Simulation summary

formula, theory, V/N [Å3/atom]
beta-HfNCl, r²SCAN+rVV10, 16.9